Within r2SCAN meta-GGA, orthorhombic Ni14RhV in Amm2 is found to have a volume of 11 Å³ per atom.